At the r2SCAN-L level, Sn2ZrSe6 (P-3m1) (in the ZrPt2Se6 lattice) (remark: doubtful: the gap is so narrow that the bands may be crossed or inverted) shows a calculated smallest direct gap of 0.908 eV.